Calculated properties

Calculations on RuTiSr<sub>2</sub>O<sub>6</sub> [P4/mmm, No. 123] (P4/mmm chemical order, 33% hetero-pairs) with PBEsol+DMFT yield a coefficient of the T-linear term in the electronic heat capacity of 19.92 mJ/(mol K²). Calculations on ordered W<sub>0.5</sub>Mo<sub>0.5</sub>SiC<sub>2</sub> [P3m1, No. 156] with PBEsol+DMFT yield a coefficient of the T-linear term in the electronic heat capacity of 4.948 mJ/(mol K²). With PBEsol+DMFT, we obtain for Ga<sub>3</sub>Co<sub>4</sub>Ge [R3, No. 146] a coefficient of the T-linear term in the electronic heat capacity of 30.064 mJ/(mol K²). Calculations on Mn<sub>2</sub>VGe [P4/mmm, No. 123] ((100) plane strained biaxially by +1.2%) with PBEsol+DMFT yield a coefficient of the T-linear term in the electronic heat capacity of 18.796 mJ/(mol K²). With PBEsol+DMFT, we obtain for the (0001) surface of FeCu2Al4 [R-3m] (19.7 Å film) a coefficient of the T-linear term in the electronic heat capacity of 15.421 mJ/(mol K²). With PBEsol+DMFT, we obtain for GaHgTiMg [Pmmm, No. 47] a coefficient of the T-linear term in the electronic heat capacity of 5.716 mJ/(mol K²). With PBEsol+DMFT, we obtain for NiHf<sub>3</sub>N [Cmcm, No. 63] a coefficient of the T-linear term in the electronic heat capacity of 5.055 mJ/(mol K²). With PBEsol+DMFT, we obtain for TiNbS4 [P2/m] a coefficient of the T-linear term in the electronic heat capacity of 6.522 mJ/(mol K²). Calculations on VW<sub>3</sub>CN [Imm2, No. 44] ((010) plane strained biaxially by +1.5%) with PBEsol+DMFT yield a coefficient of the T-linear term in the electronic heat capacity of 6.282 mJ/(mol K²). Calculations on Cu<sub>8</sub>Ru [I4/mmm, No. 139] with PBEsol+DMFT yield a coefficient of the T-linear term in the electronic heat capacity of 17.352 mJ/(mol K²). With PBEsol+DMFT, we obtain for Pt<sub>5</sub>PdCo<sub>2</sub> [I4/mmm, No. 139] ([001] axis strained uniaxially by -1.2%) a coefficient of the T-linear term in the electronic heat capacity of 192.00 mJ/(mol K²). Calculations on LaCoAl4Ge2 [R-3m] with PBEsol+DMFT yield a coefficient of the T-linear term in the electronic heat capacity of 8.152 mJ/(mol K²). With PBEsol+DMFT, we obtain for TiHfC [Pmn2<sub>1</sub>, No. 31] a coefficient of the T-linear term in the electronic heat capacity of 4.854 mJ/(mol K²). With PBEsol+DMFT, we obtain for NiBaSi [P4/nmm, No. 129] a coefficient of the T-linear term in the electronic heat capacity of 5.019 mJ/(mol K²). With PBEsol+DMFT, we obtain for Cu<sub>3</sub>AgCo [R3m, No. 160] ((0001) in-plane biaxial strain of -3%, no out-of-plane cell relaxation) a coefficient of the T-linear term in the electronic heat capacity of 30.770 mJ/(mol K²). With PBEsol+DMFT, we obtain for Al<sub>5</sub>Ni<sub>2</sub>PtCo<sub>2</sub> [P4mm, No. 99] (P4mm chemical order, 9% hetero-pairs) a coefficient of the T-linear term in the electronic heat capacity of 13.68 mJ/(mol K²). With PBEsol+DMFT, we obtain for PtNiB2 [I-4m2, #119] (at 4.5 gigapascals) a coefficient of the T-linear term in the electronic heat capacity of 1.460 mJ/(mol K²). With PBEsol+DMFT, we obtain for V2CoNi2Si4 [P3m1] a coefficient of the T-linear term in the electronic heat capacity of 47.241 mJ/(mol K²). With PBEsol+DMFT, we obtain for TaVGa2 [Amm2] a coefficient of the T-linear term in the electronic heat capacity of 3.732 mJ/(mol K²). Calculations on TiW<sub>2</sub>Ta<sub>3</sub> [P4/mmm, No. 123] with PBEsol+DMFT yield a coefficient of the T-linear term in the electronic heat capacity of 17.226 mJ/(mol K²). Calculations on CuBa<sub>2</sub>O<sub>3</sub> [Immm, No. 71] ((001) plane strained biaxially by +2.4%) with PBEsol+DMFT yield a coefficient of the T-linear term in the electronic heat capacity of 1.914 mJ/(mol K²). With PBEsol+DMFT, we obtain for a (0001)-oriented Ni<sub>3</sub>Ge<sub>2</sub> surface [R-3m, No. 166] (6.1 Å thick film) a coefficient of the T-linear term in the electronic heat capacity of 11.785 mJ/(mol K²). Calculations on Rh<sub>2</sub>Ta [Cmcm, No. 63] with PBEsol+DMFT yield a coefficient of the T-linear term in the electronic heat capacity of 5.373 mJ/(mol K²). Calculations on RhYC<sub>2</sub> [Amm2, No. 38] with PBEsol+DMFT yield a coefficient of the T-linear term in the electronic heat capacity of 1.844 mJ/(mol K²). Calculations on Al<sub>4</sub>Ti<sub>5</sub>La [P4/mmm, No. 123] (constrained to the LaSc<sub>5</sub>Al<sub>4</sub> lattice) with PBEsol+DMFT yield a coefficient of the T-linear term in the electronic heat capacity of 65.38 mJ/(mol K²). Calculations on a (0001)-oriented AlCo<sub>2</sub>Ge<sub>2</sub> surface [P-3m1, No. 164] (9.4 Å thick film) with PBEsol+DMFT yield a coefficient of the T-linear term in the electronic heat capacity of 4.975 mJ/(mol K²). With PBEsol+DMFT, we obtain for Mo<sub>2</sub>VSn<sub>2</sub>Te<sub>10</sub> [P-3m1, No. 164] a coefficient of the T-linear term in the electronic heat capacity of 57.32 mJ/(mol K²). Calculations on Co<sub>6</sub>ZrP<sub>4</sub> [P-6m2, No. 187] ((10-10) plane strained biaxially by -1.2%) with PBEsol+DMFT yield a coefficient of the T-linear term in the electronic heat capacity of 23.95 mJ/(mol K²). Calculations on NiAlP [P6<sub>3</sub>/mmc, No. 194] with PBEsol+DMFT yield a coefficient of the T-linear term in the electronic heat capacity of 3.072 mJ/(mol K²). Calculations on Ti<sub>6</sub>C<sub>3</sub>S<sub>2</sub> [C2/m, No. 12] with PBEsol+DMFT yield a coefficient of the T-linear term in the electronic heat capacity of 12.66 mJ/(mol K²). With PBEsol+DMFT, we obtain for Cu<sub>3</sub>MoTi<sub>4</sub> [P4/mmm, No. 123] a coefficient of the T-linear term in the electronic heat capacity of 44.576 mJ/(mol K²). Calculations on TiHf<sub>2</sub>N [Immm, No. 71] with PBEsol+DMFT yield a coefficient of the T-linear term in the electronic heat capacity of 5.296 mJ/(mol K²).